Calculated properties

- Y3SbTe2 (space group Immm): r2SCAN+rVV10 EFG Vzz (Sb) 3.70 ×10²¹ V/m², (Vxx − Vyy)/Vzz at the Sb site 0.43, magnitude of the Sb quadrupole coupling constant 48.5 MHz, highest ν_NQR(Sb) 14.1 MHz, EFG Vzz (Te) -1.87 ×10²¹ V/m², (Vxx − Vyy)/Vzz at the Te site 0.15
- molybdenum trioxide (space group P63/m), H at an interstitial site (H(i)), in equilibrium with the phases into which the crystal would decompose: r2SCAN with HSE06 band edges energy of defect formation with the Fermi level at the gap centre 0.39 eV
- K2SiO2S (space group P-1): HSE computed VBM–CBM gap 4.78 eV
- SrAgAl4 (space group Cmcm): r²SCAN EFG Vzz (Sr) 3.64 ×10²¹ V/m², (Vxx − Vyy)/Vzz at the Sr site 0.28, magnitude of the Sr quadrupole coupling constant 26.8 MHz, highest ν_NQR(Sr) 4.44 MHz, EFG Vzz (Ag) 1.01 ×10²¹ V/m², (Vxx − Vyy)/Vzz at the Ag site 0.14
- Zr2N2Se (space group P63/mmc): r²SCAN largest eigenvalue of κ_lat (r2SCAN, phonon BTE, T = 300 K) 21.40 W/(m·K)
- Zr6CuIn2 (space group P-62m): r²SCAN unscreened free-electron (Drude) plasma energy 3.62 eV, unscreened plasma energy (minimum over polarisation directions) 1.91 eV, position of the lowest plasmon resonance 15.03 eV, localised surface plasmon Q factor (−ε1/ε2) for 633 nm light 0.15, absorptance averaged over the solar spectrum in the opaque limit 45 %, visible light transmittance of a 10 nm film 27 %
- Ta2FePtSn2 (space group I-42d), Fe vacancy, in the growth that favours it most: r2SCAN with HSE06 band edges (remark: further charges may be stable) formation energy at the VBM for charge state +2 1.39 eV, formation energy at the VBM for charge state +1 2.44 eV, formation energy at the VBM for charge state 0 3.56 eV, formation energy at the VBM for charge state -1 4.79 eV
- La40O60 glass, C at an interstitial site (C(i)), mean over sites: HSE (remark: this method missed its lab check; a learned potential made the glass) +3 → +4 charge transition level above the valence band top, atoms fixed in the relaxed structure of charge state +3 1.40 eV, E_CBM − ε_vert(+3→+4) 3.37 eV, +1 → +2 charge transition level above the valence band top, atoms fixed in the relaxed structure of charge state +1 2.34 eV, E_CBM − ε_vert(+1→+2) 2.45 eV, +1 → 0 charge transition level above the valence band top, atoms fixed in the relaxed structure of charge state +1 4.82 eV, E_CBM − ε_vert(+1→0) -0.05 eV
- LaPt4In (space group F-43m): r²SCAN formation energy from the elements -0.90 eV/atom
- La2Bi2Ti3O12 (space group Fmm2): r²SCAN highest LO frequency of the IR-active modes 845 1/cm
- Rb2NiO2 (space group I4/mmm): r2SCAN+U (remark: without LO-TO splitting) highest optical phonon frequency at Γ 834 1/cm
- TaSeAt (space group F-43m): r2SCAN+rVV10 EFG Vzz (Ta) 5.07 ×10²¹ V/m², (Vxx − Vyy)/Vzz at the Ta site 0.38, magnitude of the Ta quadrupole coupling constant 389 MHz, highest ν_NQR(Ta) 82.1 MHz, EFG Vzz (Se) 2.26 ×10²¹ V/m², (Vxx − Vyy)/Vzz at the Se site 0.15